Computed values

Within r²SCAN, Sr4Au3Zn [Pmm2] is found to have a reflectance at 450 nm of 40 %, a reflectance at 550 nm of 56 %, a reflectance at 633 nm of 66 % and a reflectance at 650 nm of 68 %.